DFT results

When Ge<sub>2</sub>Ni<sub>3</sub>Ti (space group P6<sub>3</sub>/mmc) is calculated with DFT-r2SCAN, the E<sub>form</sub> is -0.42 eV per atom.
We ran MACE-MPA-0 (machine-learned potential) on CsSnSb (space group P63mc) and found that its E<sub>form</sub> is -0.35 eV per atom.
We ran DFT-HSE06 on Au<sub>9</sub>LiPt<sub>2</sub> (space group P-3m1) and found that its E<sub>form</sub> is -0.12 eV per atom.
When Rb2SeCl4 (space group I4/mmm) is calculated with DFT-r2SCAN, the E<sub>form</sub> is -1.46 eV per atom.